{"formula": "monoclinic cerium thorium nitride (CeThN3)", "sg": "C2/m", "xc": "r2SCAN", "density [g/cm³]": 8.86, "energy above competing phases [meV/atom]": 63, "cohesive energy [eV/atom]": 6.39}
{"formula": "tetragonal CoCuYSrO5", "sg": "P4mm", "xc": "r2SCAN+rVV10", "density [g/cm³]": 5.84, "energy above competing phases [meV/atom]": 30, "cohesive energy [eV/atom]": 5.64}
{"formula": "hexagonal intermetallic Ca5CdSn3", "sg": "P63/mcm", "xc": "r2SCAN", "density [g/cm³]": 4.21, "energy above competing phases [meV/atom]": 67, "cohesive energy [eV/atom]": 3.01, "states at Fermi level [per eV per atom]": 0.65}
{"formula": "SrPt2Au3", "sg": "P6/mmm", "xc": "r2SCAN", "density [g/cm³]": 14.62, "energy above competing phases [meV/atom]": 65, "cohesive energy [eV/atom]": 4.38, "states at Fermi level [per eV per atom]": 0.37}
{"formula": "orthorhombic Cs2PoS2", "sg": "Immm", "xc": "r2SCAN", "density [g/cm³]": 5.05, "energy above competing phases [meV/atom]": -47, "cohesive energy [eV/atom]": 2.88}
{"formula": "CrSbSe3", "sg": "Pnma", "xc": "r2SCAN+rVV10", "density [g/cm³]": 5.80, "energy above competing phases [meV/atom]": -24, "cohesive energy [eV/atom]": 3.52}
{"formula": "monoclinic DySCl", "sg": "P21/c", "xc": "r2SCAN", "density [g/cm³]": 5.19, "energy above competing phases [meV/atom]": -13}
{"formula": "tetragonal sodium tin sulfide (Na4SnS4)", "sg": "P-421c", "observed": "density = 2.637 g/cm³ (tetragonal, calculated from X-ray cell)", "xc": "r2SCAN+rVV10", "density [g/cm³]": 2.69, "energy above competing phases [meV/atom]": -26, "cohesive energy [eV/atom]": 3.41}
{"formula": "hexagonal scandium zinc boride (Sc3ZnB4)", "sg": "P-6m2", "xc": "r2SCAN", "density [g/cm³]": 4.04, "energy above competing phases [meV/atom]": 89, "cohesive energy [eV/atom]": 5.48, "states at Fermi level [per eV per atom]": 0.53}
{"formula": "orthorhombic SiONH", "sg": "Pna21", "xc": "r2SCAN", "density [g/cm³]": 2.25, "energy above competing phases [meV/atom]": 18, "cohesive energy [eV/atom]": 5.27}
{"formula": "trigonal TiNbCN", "sg": "P3m1", "xc": "PBEsol", "density [g/cm³]": 6.590, "mean distance to the nearest neighbour [Å]": 2.188, "lattice constant a [Å]": 2.963, "lattice constant c [Å]": 5.527, "mean distance from the Ti site to its 6 nearest neighbours [Å]": 2.181}
{"formula": "Pt2RhTe4", "sg": "P-3m1", "xc": "r2SCAN+rVV10", "density [g/cm³]": 10.65, "cohesive energy [eV/atom]": 4.33, "states at Fermi level [per eV per atom]": 0.54}
{"formula": "NdMg2Cd", "sg": "Fm-3m", "xc": "r2SCAN", "density [g/cm³]": 5.30, "energy above competing phases [meV/atom]": 69, "states at Fermi level [per eV per atom]": 0.39}
{"formula": "cubic intermetallic VW3", "sg": "Fm-3m", "xc": "r2SCAN", "density [g/cm³]": 16.44, "cohesive energy [eV/atom]": 7.24, "states at Fermi level [per eV per atom]": 0.39}
{"formula": "orthorhombic zirconium antimonide (ZrSb)", "sg": "Cmcm", "xc": "r2SCAN", "density [g/cm³]": 7.44, "cohesive energy [eV/atom]": 4.93, "states at Fermi level [per eV per atom]": 0.63}
{"formula": "tetragonal intermetallic Cs5LiMgPb2", "sg": "I-4m2", "xc": "r2SCAN", "density [g/cm³]": 3.29, "cohesive energy [eV/atom]": 1.51}
{"formula": "tetragonal intermetallic LiAu3", "sg": "I4/mmm", "xc": "r2SCAN", "density [g/cm³]": 15.11, "energy above competing phases [meV/atom]": 6, "cohesive energy [eV/atom]": 3.32, "states at Fermi level [per eV per atom]": 0.21}
{"formula": "orthorhombic GeS", "observed": "density = 4.24 g/cm³ (orthorhombic, single crystal, calculated from X-ray cell)", "xc": "r2SCAN+D4", "density [g/cm³]": 4.09, "energy above competing phases [meV/atom]": 16}
{"formula": "cubic intermetallic MgIrCuSn", "sg": "F-43m", "xc": "r2SCAN+rVV10", "density [g/cm³]": 10.57, "energy above competing phases [meV/atom]": 101, "cohesive energy [eV/atom]": 4.45, "states at Fermi level [per eV per atom]": 0.38}
{"formula": "Li2Ni3VO8", "sg": "R3m", "xc": "r2SCAN", "density [g/cm³]": 4.63, "energy above competing phases [meV/atom]": 133, "cohesive energy [eV/atom]": 4.82}
{"formula": "monoclinic potassium mercury manganese sulfide (K2Hg2MnS4)", "sg": "C2/c", "xc": "r2SCAN", "density [g/cm³]": 4.76, "energy above competing phases [meV/atom]": 16, "cohesive energy [eV/atom]": 2.85}
{"formula": "monoclinic barium silver tantalum oxide (Ba2AgTa3O10)", "sg": "C2/m", "xc": "r2SCAN+rVV10", "density [g/cm³]": 7.73, "cohesive energy [eV/atom]": 6.80}
{"formula": "orthorhombic rhenium iron phosphide (ReFeP)", "sg": "Pnma", "xc": "r2SCAN+rVV10", "density [g/cm³]": 13.09, "energy above competing phases [meV/atom]": 42, "cohesive energy [eV/atom]": 5.78, "states at Fermi level [per eV per atom]": 0.27}
{"formula": "orthorhombic FeSbO4", "sg": "Cmmm", "observed": "FeSbO4 (rutile, P42/mnm): density = 6 g/cm³ (powder)", "xc": "r2SCAN+U", "density [g/cm³]": 6.01, "energy above competing phases [meV/atom]": -75}